Task: estimate the r²SCAN+rVV10 result for triclinic C6H5O2N (space group P-1).
Answer: vibrational free energy (50 K) 201 meV/atom, vibrational free energy (100 K) 200 meV/atom, vibrational free energy (200 K) 194 meV/atom, vibrational free energy (298 K) 185 meV/atom, vibrational free energy (600 K) 140 meV/atom and vibrational free energy (1000 K) 42 meV/atom